We ran HSE06 hybrid DFT on LaYMn4Si4 in Cmmm, #65 (remark: doubtful) and found that its volume of the conventional unit cell is 374.7 Å³ and its number of atoms in the cell is 20.

When Ru4Ta3NbC6 in P1, #1 is calculated with r2SCAN meta-GGA, the volume of the conventional unit cell is 165.6 Å³, the number of formula units Z is 1 and the volume per atom is 11.83 Å³.

When LiCaNiF6 in P-31c is calculated with r²SCAN+U, the volume of the conventional unit cell (18 atoms) is 217.1 Å³.

We ran PET-MAD-S 1.6 (machine-learned potential) on rock-salt PbTe in Fm-3m and found that its volume of the conventional unit cell is 281.0 Å³ and its number of atoms in the cell is 8.

We ran r²SCAN+D3(BJ) on Se in P3121, #152 (remark: doubtful: it relaxed to a cell whose proportions differ from the given one's by over 8%) and found that its volume of the conventional unit cell (3 atoms) is 80.76 Å³.

When Hf2FeSi in Cmcm is calculated with HSE06 hybrid DFT (remark: doubtful: it relaxed to a cell whose proportions differ from the given one's by over 8%), the volume of the conventional unit cell (Z = 4) is 274.1 Å³.

We ran r2SCAN meta-GGA on Mn3RuIr2Si3 in Amm2, #38 and found that its volume of the conventional unit cell (Z = 2) is 250.2 Å³.

When SrLaCuO4 in I4mm is calculated with SevenNet-l3i5 (machine-learned potential), the volume of the conventional unit cell (14 atoms) is 188.0 Å³ and the volume per atom is 13.43 Å³.

When Mg3SSe2 in Immm, #71 is calculated with PET-OMAD-S (machine-learned potential), the volume of the conventional unit cell is 231.0 Å³ and the number of atoms in the cell is 12.

We ran WC on FeF2 in P42/mnm, #136 and found that its volume of the conventional unit cell (Z = 2) is 71.25 Å³.

When BaCaAg in Cmcm, #63 is calculated with DFT (PBEsol), the volume of the conventional unit cell is 418.6 Å³ and the number of formula units Z is 4.

We ran PBE+D3(BJ) on Bi2InSbTe6 in Pm, #6 and found that its volume of the conventional unit cell (10 atoms) is 322.2 Å³.